Mg2Zn3Al intermetallic (space group R-3m, No. 166) was studied in PET-MAD-S 1.6 (machine-learned potential), where its lowest optical phonon frequency at Γ (imaginary shown as negative) equals 71.45 cm-1.
titanium iron cobalt silicide (TiFeCoSi) (space group F-43m, No. 216) (+1.5% biaxial strain in the (001) plane) was studied in GGA-PBEsol, where its lowest optical phonon frequency at Γ (imaginary shown as negative) equals 228.9 cm-1.
Within r²SCAN, niobium tungsten boride (Nb3WB4) (space group Cm, No. 8) is found to have a lowest optical phonon frequency at Γ (imaginary shown as negative) of 179.9 cm-1.
Within r²SCAN, Mn3FeNi2 (space group P4/mmm) (-3% biaxial strain in the (110) plane) is found to have a lowest optical phonon frequency at Γ (imaginary shown as negative) of 142.5 cm-1.
ZrTiZn (space group P4/mmm) was studied in HSE, where its lowest optical phonon frequency at Γ (imaginary shown as negative) equals 110.9 cm-1.
lanthanum yttrium indium oxide (LaYIn2O6) (space group P4/mmm, No. 123) was studied in MACE-MPA-0 (machine-learned potential), where its lowest optical phonon frequency at Γ (imaginary shown as negative) equals -225.3 cm-1.
Within rVV10, BiGe2NbO6 (space group R3, No. 146) is found to have a lowest optical phonon frequency at Γ (imaginary shown as negative) of 43.86 cm-1.
Al2AsGaIn2Sb4 (space group Imm2, No. 44) was studied in GGA-PBEsol, where its lowest optical phonon frequency at Γ (imaginary shown as negative) equals 38.55 cm-1.